RhRu₃Ca₂Si₄ (P4̄m2) / r2SCAN / ratio of absorption cross-section to particle volume for a small sphere suspended in water at wavelengths of 400 to 700 nm: 18 μm²/μm³ / ratio of absorption cross-section to particle volume for a small sphere suspended in water at wavelengths of 700 to 1350 nm: 6.0 μm²/μm³
ZnRuTi (I4mm) / r2SCAN / incompressibility: 175 GPa
Mn₂HPO₃F₂ (Pnma) / r2SCAN+U and HSE06 / electronic part of the relative permittivity (εel): 2.63 / ε_ion: 4.37 / refractive index: 1.62 / birefringence magnitude: 0.039 / sub-bandgap reflectance: 0.056 / electronic polarizability: 9.01 Å³ per formula unit
B1 ZrN / LDA / density of states within about 0.4 eV of the Fermi energy: 0.322 states/eV per atom
YbAu2 (I4/mmm) / r2SCAN (remark: metallic, and in good metals electrons carry most of the heat) / Pugh's ductility index (B/G): 2.81 / longitudinal sound velocity: 2.92 km/s / speed of sound (transverse waves): 1.43 km/s / average elastic wave velocity vm: 1.61 km/s / Debye characteristic temperature: 174 K / κph,min: 0.43 W m-1 K-1
γ2-Mn5Al8 (R3m), (10-11) surface, ending in Al over Mn2Al / r2SCAN / work function φ: 4.32 eV
R-3m PtCoO2(01-12) on C2/c BiO2(11-1) / r2SCAN+rVV10 (remark: this method failed a lab check: work of separation) / ideal work of separation (W_sep): 1.23 J m-2
melt-quenched amorphous Ga₁₈Ge₃₅Te₂₆Se₂₁ / r2SCAN+rVV10 (remark: a learned potential made the glass; this method failed its lab check; its conductivities tend to be low) / Allen-Feldman thermal conductivity at 100 K: 0.171 W m-1 K-1 / Allen-Feldman thermal conductivity at 150 K: 0.183 W m-1 K-1 / Allen-Feldman thermal conductivity at 200 K: 0.187 W m-1 K-1 / Allen-Feldman thermal conductivity at 250 K: 0.190 W m-1 K-1 / Allen-Feldman thermal conductivity at 400 K: 0.192 W m-1 K-1 / Allen-Feldman thermal conductivity at 500 K: 0.193 W m-1 K-1
AlInN₂ (P3m1), (101̄0) facet / r2SCAN+rVV10 (remark: from the mean of two faces 2.1 eV apart) / depth of the valence band maximum below the vacuum level in semilocal DFT: 5.26 eV / depth of the conduction band minimum below the vacuum level in semilocal DFT: 3.91 eV
Au₂ScBa (P4/mmm) / PBEsol / lowest zone-center optical phonon frequency (negative if imaginary): 61.05 1/cm / phonon resistivity ρph perpendicular to c at room temperature: 35.31 μΩ·cm / phonon resistivity ρph parallel to c at room temperature: 33.93 μΩ·cm / EPC constant λ: 0.559 / electronic mean free path at room temperature: 3.678 nm
FeOCl-type TiNBr, Br-on-N antisite, assuming phase equilibrium with the bulk decomposition products / r2SCAN+rVV10 with HSE06 band edges (remark: further charges may be stable) / charge-state 0 formation energy (EF at the VB maximum): 2.43 eV
Zn₄AuAg₃La₂ (P4̄m2) / r2SCAN / ρ × λ (worst axis): 25.7 ×10⁻¹⁶ Ω m²
In₂O₃ (Ia3̄), Cr interstitial migration, bixbyite, 3+ charge state, unpaired electrons: 3 / r2SCAN (remark: r2SCAN's barrier changed by -0.30 eV from the smaller supercell to the larger, so it may not be converged in the cell's size) / E_mig for 3D diffusion: 1.65 eV
NaYCr2O8 (I-4m2) / r2SCAN / energy above the convex hull: 0.0 meV/atom / cohesive energy of the solid: 5.31 eV/atom / crystallographic density Dx: 3.61 g/cc
MoNi2Rh (I-4m2) / r2SCAN / 4d-projected electron count per Mo site in the occupied bands: 5.2 / mean energy of the filled molybdenum 4d states measured from the Fermi level: -3.30 eV / 3d-projected electron count per Ni site in the occupied bands: 8.8 / mean energy of the filled nickel 3d states measured from the Fermi level: -2.05 eV / 4d-projected electron count per Rh site in the occupied bands: 8.2 / mean energy of the filled rhodium 4d states measured from the Fermi level: -3.39 eV
Co₄MnTa (F4̄3m) / r2SCAN, with independent particles / thin-film extinction coefficient (k) at λ = 365 nm: 3.22 / index of refraction of the film at 365 nm: 2.87